DFT results

Calculations on Nb2MoSi6 (space group C222) with MACE-MPA-0 (machine-learned potential) yield a unit cell volume (Z = 2) of 256.9 Å³.

Calculations on CoFeMo2Pt4 (space group P4/mmm, no. 123) with r2SCAN yield a unit cell volume (8 atoms) of 115.3 Å³.

With HSE06+D3, we obtain for Cd5S4Te (space group I-4m2, no. 119) a unit cell volume (20 atoms) of 522.8 Å³.

With PET-OMat-S (machine-learned potential), we obtain for BiSb3Y4 (space group Cmmm, no. 65) a unit cell volume (16 atoms) of 485.8 Å³.

With PBEsol, we obtain for AlCo2Ga (space group P4/mmm, no. 123) a unit cell volume of 45.97 Å³ and a number of formula units Z of 1.

Calculations on CoPd2Cu4 (space group R3m) with EAM (force field) yield a unit cell volume (hexagonal axes, Z = 3) of 269.3 Å³ and a volume per atom of 12.82 Å³.

Calculations on Mg4Ta4FeRu3Ni4 (space group P-43m) with r2SCAN yield a unit cell volume of 228.5 Å³ and a number of formula units Z of 1.

Calculations on F7TcV (space group P4/m, no. 83) with r2SCAN+U yield a unit cell volume of 316.1 Å³ and a number of formula units Z of 2.

Calculations on B2 iron monoaluminide with PBE+D2 yield a unit cell volume of 23.04 Å³, a number of atoms in the cell of 2 and a volume per atom of 11.52 Å³.

Calculations on Mo5N4 (space group R3m, no. 160) with r2SCAN yield a unit cell volume (hexagonal axes, 108 atoms) of 1155 Å³.

With r2SCAN, we obtain for CsTa13GaBi4 (space group Pmmm) a unit cell volume of 448.4 Å³ and a number of formula units Z of 1.

With SevenNet-l3i5 (machine-learned potential), we obtain for Cu3Ni2 (space group Immm, no. 71) a unit cell volume of 112.1 Å³ and a number of formula units Z of 2.

Calculations on SiN (silicon mononitride) (space group Cmc21, no. 36) with r2SCAN yield a unit cell volume of 201.4 Å³, a number of atoms in the cell of 16 and a volume per atom of 12.59 Å³.

With MACE-MPA-0 (machine-learned potential), we obtain for Ge2Ni3SiTa3 (space group P-6, no. 174) a unit cell volume of 126.3 Å³, a number of formula units Z of 1 and a volume per atom of 14.03 Å³.

Calculations on Ca2CdO3 (space group Immm, no. 71) with HSE06 yield a unit cell volume (Z = 2) of 161.9 Å³ and a volume per atom of 13.49 Å³.

With r2SCAN, we obtain for Ba4BiO6 (space group R-3c) a unit cell volume (hexagonal axes, 66 atoms) of 1263 Å³.

With r2SCAN, we obtain for CrCsS2 (space group R-3m, no. 166) a unit cell volume (hexagonal axes) of 277.5 Å³ and a number of atoms in the cell of 12.

Calculations on AgMo (space group Cmme, no. 67) with SevenNet-l3i5 (machine-learned potential) (remark: doubtful: it relaxed to a cell whose proportions differ from the given one's by over 8%) yield a unit cell volume of 134.5 Å³ and a number of atoms in the cell of 8.

Calculations on CrSe (space group Cccm) with r2SCAN+rVV10 yield a unit cell volume (Z = 4) of 177.0 Å³.

Calculations on CaYNi2O4 (space group P4/mmm) with r2SCAN yield a unit cell volume (8 atoms) of 91.44 Å³.

With r2SCAN, we obtain for Ca4Ni (space group Pm-3m, no. 221) a unit cell volume (Z = 1) of 173.4 Å³ and a volume per atom of 34.68 Å³.

Calculations on In6O12W (space group R-3, no. 148) with r2SCAN yield a unit cell volume (hexagonal axes, 57 atoms) of 702.2 Å³.

With CHGNet 0.3.0 (machine-learned potential), we obtain for Al (space group Fm-3m) a unit cell volume (4 atoms) of 66.04 Å³ and a volume per atom of 16.51 Å³.

With optB88-vdW, we obtain for monoclinic thallium gallium diselenide a unit cell volume of 1839 Å³ and a number of atoms in the cell of 64.